First-principles data

double hexagonal close-packed cerium [P6_3/mmc] / DFT-r2SCAN / total magnetic moment per atom: 0.00 Bohr magnetons per atom
cubic SnZnCu4 [F-43m] / DFT-r2SCAN / real part of the dielectric constant at a wavelength of 633 nm: -19 / Im(ε) at 633 nm: 19
Sr3SnCl8 [I4/mmm], 119Sn Mössbauer spectrum / r2SCAN+rVV10 / Sn isomer shift δ (vs. CaSnO3 or SnO2): 4.40 mm/s / nuclear quadrupole splitting of Sn: -0.01 mm/s / EFG Vzz (Sn): 0.062 ×10²¹ V/m² / Sn quadrupolar asymmetry parameter ηQ: 0.00
hexagonal AlNb4C2P(11-20) surface [P-6m2], 6.4-Å-thick slab / BEEF-vdW / workfunction: 4.01 eV
monoclinic FeMn3As4 [P2/m] / DFT-r2SCAN / electronic density of states at the Fermi level N(EF): 0.42 per eV per atom
rhombohedral CuNiBaGe [R3m] / DFT-r2SCAN / Ba 5d contribution to N(EF) in states per eV per Ba atom: 0.47 / Ni 3d contribution to N(EF) in states per eV per Ni atom: 0.49 / Cu 3d contribution to N(EF) in states per eV per Cu atom: 0.11 / Ge 4s contribution to N(EF) in states per eV per Ge atom: 0.025 / Ge 4p contribution to N(EF) in states per eV per Ge atom: 0.34
tetragonal mercurous iodide [I4/mmm], -2% (001) biaxial strain / rev-vdW-DF2 / ΔE vs. the undeformed cell: 2.698 meV per atom / direction-averaged in-plane stress σip (positive for tension): -0.621 GPa
amorphous Y30.8La13.2O35.8N20.1 / r2SCAN+rVV10 (remark: a learned potential made the glass) / material density: 5.387 g cm⁻³ / elastic modulus: 93.461 GPa / mean cation coordination number: 5.491 / average bond length: 2.355 Å / formation energy E_f: -2.873 eV/atom
monoclinic HgCu2GeTe2Se2 [C2] / r2SCAN+rVV10 / barycentre of the filled part of the Se 4p band referenced to the Fermi energy: -3.85 eV
PdAs3 [Im-3] / DFT-r2SCAN / formation energy from the elements: -0.21 eV/atom
hexagonal V4SiSnC2 [P-6m2] / PET-MAD-S 1.6 (machine-learned potential) / lowest Γ-point phonon frequency excluding acoustic modes (imaginary reported as negative): 100.3 cm⁻¹
orthorhombic Gd2CaO4 [Pnma] / DFT-r2SCAN / square root of the per-axis mean-square displacement (MSD) of Ca at 0 K: 0.052 Å / square root of the per-axis mean-square displacement (MSD) of Gd at 0 K: 0.031 Å / square root of the per-axis mean-square displacement (MSD) of O at 0 K: 0.059 Å